When a sheet of ordered Hf0.5Zr0.25Ti0.25Se2 (C2/m, no. 12) (2 ML) is calculated with HSE06+D3, the mean nearest-neighbour distance is 2.608 Å, the distance between the outermost atomic planes is 9.495 Å and the mean interlayer d-spacing is 6.332 Å.
When a (010) slab of Ca2ZrO4 (Pbam, no. 55) (19.6 Å thick film) is calculated with HSE06, the mean nearest-neighbour distance is 2.149 Å, the extent of the slab's atomic coordinates along the surface normal is 18.36 Å and the shortest interatomic contact is 2.035 Å.
We ran PBEsol on a (001) film of Mn4GeS8 (about 14 Å thick (on the ordered crystal's own axes), with Te for the outermost S) (remark: doubtful) and found that its mean nearest-neighbour distance is 2.263 Å, its distance between the outermost atomic planes is 13.21 Å and its distance from a substituted site to the nearest host atom in the film is 2.453 Å.
When a (001) slab of SiN2 (Pa-3, no. 205) (11.1 Å thick film) is calculated with HSE06, the mean nearest-neighbour distance is 1.588 Å, the extent of the slab's atomic coordinates along the surface normal is 9.714 Å and the shortest interatomic contact is 1.448 Å.
When the (100) surface of Pd2Cu2InSn (I4mm) (3.8 Å film) is calculated with r2SCAN, the mean nearest-neighbour distance is 2.584 Å, the extent of the slab's atomic coordinates along the surface normal is 2.024 Å and the shortest interatomic contact is 2.493 Å.
We ran r²SCAN+D3(BJ) on ordered WSSe0.5Te0.5 (P3m1, no. 156) (-3% biaxial strain in (0001), no Poisson relaxation) and found that its mean nearest-neighbour distance is 2.466 Å, its distance from tellurium to the closest atom in its first coordination shell is 2.694 Å and its longest center-to-vertex distance in the Te coordination polyhedron is 2.694 Å.
We ran PBEsol on a (10-10) film of TiTaAl (approximately 8 Å thick, with Ga on the outermost Al sites) and found that its mean nearest-neighbour distance is 2.604 Å, its distance between the outermost atomic planes is 6.525 Å and its distance from a substituted site to the nearest host atom in the film is 2.577 Å.
When Rb2ZnGeS4 (I-42m, no. 121) (constrained to the Rb2ZnGeSe4 lattice) is calculated with HSE06, the mean nearest-neighbour distance is 2.550 Å and the average S-site bond length (2 nearest neighbors) is 2.359 Å.
When a (001) slab of Al2MoO6 (P4_2/mnm, no. 136) (4.3 Å thick film) is calculated with HSE06, the mean nearest-neighbour distance is 1.804 Å, the extent of the slab's atomic coordinates along the surface normal is 2.742 Å and the shortest interatomic contact is 1.775 Å.
When Au2SiSb (R-3m) (on the lattice of Au2GeSb) is calculated with r2SCAN, the mean nearest-neighbour distance is 2.697 Å and the average Si-site bond length (6 nearest neighbors) is 2.620 Å.
We ran PBEsol on a (100) slab of RaBiO2I (Cmcm, no. 63) (12.3 Å thick film) and found that its mean nearest-neighbour distance is 2.510 Å, its extent of the slab's atomic coordinates along the surface normal is 12.24 Å and its shortest interatomic contact is 2.085 Å.
When the (11-20) surface of Sc2SeS (R3m) (5.5 Å film) is calculated with r2SCAN, the mean nearest-neighbour distance is 2.526 Å, the extent of the slab's atomic coordinates along the surface normal is 4.047 Å and the shortest interatomic contact is 2.440 Å.
When Y2S2Se (Immm) (on the lattice of Sc2S2Se) is calculated with r2SCAN, the mean nearest-neighbour distance is 2.594 Å and the average Y-site bond length (6 nearest neighbors) is 2.647 Å.
We ran r2SCAN on ordered HgS0.4Se0.4Te0.2 (C2/m, no. 12) (constrained to the Pb5S2Se2Te lattice) (remark: doubtful: a control may not isolate what it is meant to, or may not be quite as described) and found that its mean nearest-neighbour distance is 2.629 Å.
We ran PBEsol on ScAu2Cd (Fm-3m, no. 225) (constrained to the CeAu2Cd lattice) and found that its mean nearest-neighbour distance is 3.021 Å and its average Sc-site bond length (8 nearest neighbors) is 3.021 Å.
We ran r2SCAN on a (10-10) slab of Ta2Co3Sn (P6_3/mmc, no. 194) (4.3 Å thick film) and found that its mean nearest-neighbour distance is 2.401 Å, its extent of the slab's atomic coordinates along the surface normal is 3.132 Å and its shortest interatomic contact is 2.222 Å.
We ran HSE06 on tellurium (P3_121, no. 152) (+1.5% [0001]/[1-100] shear strain) and found that its mean nearest-neighbour distance is 2.792 Å, its distance from tellurium to the closest atom in its first coordination shell is 2.791 Å and its longest center-to-vertex distance in the Te coordination polyhedron is 2.795 Å.
When ScSbO4 (Cmmm, no. 65) (-3% biaxial strain in (010), no Poisson relaxation) is calculated with r2SCAN, the mean nearest-neighbour distance is 1.951 Å, the distance from oxygen to the closest atom in its first coordination shell is 1.898 Å and the longest center-to-vertex distance in the O coordination polyhedron is 2.144 Å.
When a (11-20) slab of Zr2Nb2C3 (R-3m, no. 166) (4.8 Å thick film) is calculated with r2SCAN, the mean nearest-neighbour distance is 2.125 Å, the extent of the slab's atomic coordinates along the surface normal is 3.336 Å and the shortest interatomic contact is 2.082 Å.
When B2S3 (Cmc21) (+1% uniaxial strain along [100], other dimensions held) is calculated with r2SCAN, the mean nearest-neighbour distance is 1.901 Å, the distance from boron to the closest atom in its first coordination shell is 1.872 Å and the longest center-to-vertex distance in the B coordination polyhedron is 1.986 Å.
We ran r2SCAN on a (11-20) slab of BaAuO2 (R-3m, no. 166) (4.2 Å thick film) and found that its mean nearest-neighbour distance is 2.057 Å, its extent of the slab's atomic coordinates along the surface normal is 1.974 Å and its shortest interatomic contact is 1.906 Å.
We ran PBEsol on SrGdO4 (Cm) (on the lattice of SrLaO4) and found that its mean nearest-neighbour distance is 1.952 Å and its average Gd-site bond length (8 nearest neighbors) is 2.512 Å.
We ran PBEsol on tetrabasic lead sulfate (Pb5SO8) (+2% biaxial strain in (001), no Poisson relaxation) and found that its mean nearest-neighbour distance is 1.984 Å, its distance from sulfur to the closest atom in its first coordination shell is 1.491 Å and its longest center-to-vertex distance in the S coordination polyhedron is 1.503 Å.
When Ge5Si4C3 (Pm, no. 6) (+5.4% [001]/[010] shear strain) is calculated with r2SCAN, the mean nearest-neighbour distance is 1.987 Å, the distance from carbon to the closest atom in its first coordination shell is 1.586 Å and the longest center-to-vertex distance in the C coordination polyhedron is 2.123 Å.